DFT results

rhombohedral IrCoSr3O6 [R-3c]
functional: r²SCAN
remark: the magnetic order is undecided
total magnetic moment: 4.00 μB per formula unit